Crystal  Space group  System  Theory  Remark  Result
TaK3TeSe3  R3m, no. 160  -  r2SCAN+rVV10  -  electrons per atom (filled shells, K 3p) 6.0; band centre from the valence band top (filled shells, K 3p) -13.29 eV; electrons per atom (filled shells, Ta 5d) 3.7; electrons per atom (filled shells, Te 5s) 1.8; band centre from the valence band top (filled shells, Te 5s) -9.67 eV; electrons per atom (filled shells, Te 5p) 4.9
hawleyite (cadmium sulphide)  -  Ti in an interstitial position (Ti(i))  r2SCAN with HSE06 band edges  further charges may be stable  transition level above valence band (+4/+3) 0.56 eV; transition level below conduction band (+4/+3) 1.55 eV
PdSmSi  Pnma, no. 62  -  r²SCAN  -  mean Bader basin volume (Sm) 18.0 Å³; mean Bader basin volume (Pd) 21.4 Å³; mean Bader basin volume (Si) 19.4 Å³
OsRuP4  P2/m  -  PET-MAD-S 1.6 (machine-learned potential)  -  lowest optical phonon at the zone centre (negative if imaginary) 155.5 cm⁻¹; mean lattice thermal conductivity at 300 K 24.12 W/(m K); mean lattice thermal conductivity at 300 K with a single isotope of each element 24.93 W/(m K)
GaMnRu2  P4/mmm, no. 123  -  r²SCAN  -  plasma frequency 4.31 eV; rms Fermi velocity 4.32 ×10⁵ m/s; resistivity times mean free path 14.3 ×10⁻¹⁶ Ω m²; lowest plasma frequency 1.60 eV; highest plasma frequency 5.16 eV; resistivity times mean free path along best axis 9.94 ×10⁻¹⁶ Ω m²
Ga3Ru2Sr  P6/mmm, no. 191  -  DFT-LDA  -  formation energy -0.31 eV per atom
Li2Mg2P3O9N  P213  interstitial H  HSE  -  transition level above valence band (+1/-1) 4.29 eV; transition level below conduction band (+1/-1) 3.17 eV
amorphous Ti1O1.71N0.19 on InGaP2  -  -  r2SCAN with hybrid band edges  a learned potential made the glass; this method failed its lab check  electron barrier 0.315 eV; hole barrier 1.855 eV